First-principles data

Co2NiAl3 (space group P4/mmm) by r2SCAN meta-GGA → main component Vzz of the EFG tensor at Co -1.03 ×10²¹ V/m², EFG asymmetry parameter η at the Co site 0.13, absolute value of the nuclear quadrupole coupling constant of cobalt 10.5 MHz, highest-frequency Co NQR line 2.24 MHz, main component Vzz of the EFG tensor at Ni -0.40 ×10²¹ V/m², EFG asymmetry parameter η at the Ni site 0.33
monoclinic In2BiSbS2 (space group Cm, No. 8), uniaxial strain ∥ [010]: -3% by r2SCAN+rVV10 → calculated electronic band gap 1.03 eV
rhombohedral Rb3H6TeO6Cl3 (space group R-3c, No. 167) by r2SCAN meta-GGA → mh* (ab plane) 23 m₀, hole effective mass along [001] 17 m₀
MgCuSTe (space group Cc) by r2SCAN meta-GGA → mean density of states in a window of roughly ±0.4 eV centred on EF 0.255 states/eV per atom
orthorhombic Fr2KAm2Si4O14 (space group Cmmm, No. 65) by r2SCAN meta-GGA → NN Si–O separation 1.61 Å, NN Am–O separation 2.11 Å, NN K–O separation 2.86 Å, NN Fr–O separation 3.25 Å
NbVO4 (space group P21/c) by r2SCAN + SOC → spin magnetisation 0.35 T
orthorhombic AuAsS (space group Pca2_1, No. 29), absolute temperature 300 K by r2SCAN+rVV10 → median phonon mean free path for heat conduction 100 nm, median heat-carrier speed 2.1 km s⁻¹, median τph (heat carriers) 50 ps
tetragonal Ta5Se2 (space group I4/mmm, No. 139) by r2SCAN+rVV10 → mean Bader basin volume V_Bader of Ta 16.8 Å3, mean Bader basin volume V_Bader of Se 23.7 Å3
monoclinic InTaF6 (space group P2/c, No. 13) by HSE06 hybrid DFT → calculated smallest valence-to-conduction band separation at the same k-point 4.67 eV
ZrTaSi (space group Pnma) by GGA-PBEsol → incompressibility 173 GPa
monoclinic Na2Ca2NpO6 (space group C2/m, No. 12) by r2SCAN meta-GGA → electron effective mass m* 22.00 m₀
tetragonal Ti2CoCu (space group P4mm, No. 99) by SevenNet-l3i5 (machine-learned potential) (remark: doubtful: it relaxed to a cell whose proportions differ from the given one's by over 8%) → lowest zone-center optical phonon frequency (negative if imaginary) 157.5 1/cm